Computed values

rhombohedral CrSnSe3 (R-3) was studied in r2SCAN+rVV10, where its mean atomic spin moment of chromium including its induced spin density equals 3 Bohr magnetons.
trigonal Hf6C2N3 (P-31m) was studied in r²SCAN, where its shear modulus of elasticity equals 146 GPa, its Young modulus equals 362 GPa, its Poisson's ratio equals 0.23, its mass density equals 13.2 g cm⁻³, its bulk modulus equals 227 GPa and its universal elastic anisotropy (A_U) equals 0.28.
Within r2SCAN+rVV10, the (110) surface of AgInSiSe4 (I-4) is found to have a surface energy γ of 0.78 J m⁻².
Neutral Cu_i in tetragonal Ag2MnGeS4 (I-4) (supercell of 32 atoms) was studied in OFR2 (remark: doubtful), where its net μ_spin per cell equals 0.333 Bohr magnetons and its largest single-site spin moment (m_max) equals 4.199 Bohr magnetons.
The (111) face of orthorhombic ScGa (Cmcm) was studied in r2SCAN+rVV10, where its electron work function equals 4.13 eV.
Within r²SCAN, RbCuInF6 (Imma) is found to have a d_NN(Cu–F) of 1.85 Å, a d_NN(In–F) of 2.06 Å and a d_NN(Rb–F) of 2.93 Å.
Within HSE, Ca2FeSbO6 (P21/m) is found to have a computed smallest direct gap of 3.67 eV and a computed band gap including spin-orbit coupling of 3.66 eV.
Within r²SCAN, monoclinic Be4SiN4 (P2/m) is found to have a shear modulus of elasticity of 158 GPa and a Young modulus of 387 GPa.